At the r2SCAN+U level, Fe3CrV2(PO4)6 (P1) shows an average net Bader charge per Fe atom of 2.04 e, an average net Bader charge per Cr atom of 2.00 e, an average net Bader charge per V atom of 2.07 e, an average net Bader charge per P atom of 3.90 e and an average net Bader charge per O atom of -1.49 e.